First-principles data

formula; space group; system; functional; result
rocksalt NbC; -; -; r²SCAN; "density of states within about 0.4 eV of the Fermi level 0.352 states/eV per atom; Drude plasma energy (mean over directions) 7.670 eV; resistivity times mean free path, ρλ (mean over directions) 7.146 10⁻¹⁶ Ω m²"
tetragonal BaCu₂S₂; -; +3% equibiaxial strain in (001); GGA-PBEsol; lowest optical phonon at the zone centre (negative if imaginary) 64.62 cm⁻¹
cubic Ca2 H6 Rh1; No. 225; -; GGA-PBEsol; resistivity at 300 K of a square wire 8 nm wide 44.0 μΩ cm
L21 Ni₂ZrIn; -; -; r²SCAN; formation energy -0.44 eV/atom
hexagonal Cu3 Mn1; No. 194; -; r²SCAN; "density 8.38 g/cm³; energy above competing phases 77 meV/atom; cohesive energy 3.69 eV/atom; states at Fermi level 0.28 per eV per atom"
TiCoP; P-62m; -; r²SCAN; "shear modulus 127 GPa; Young's modulus 319 GPa"
cubic Cm₂Ti₂O₇; No. 227; -; r²SCAN; "density 8.57 g/cm³; cohesive energy 6.83 eV/atom"
trigonal Ag1 Cl2 Cs1; No. 152; -; r²SCAN; net magnetic moment 0.00 μB/atom
NaLaGe; Pnma; -; r²SCAN; "density 4.77 g/cm³; energy above competing phases 86 meV/atom; cohesive energy 3.54 eV/atom; states at Fermi level 0.03 per eV per atom"
tetragonal F3 O8 P2 V2; No. 107; -; r²SCAN+U; formation energy -2.51 eV/atom
monoclinic H1 Na1 O1; No. 14; -; r²SCAN+rVV10; calculated least direct gap 4.41 eV
orthorhombic Sn1 Te1; No. 62; -; r²SCAN+rVV10; "exfoliation energy 28.1 meV/Å²; exfoliation energy without the dispersion term 12.8 meV/Å²"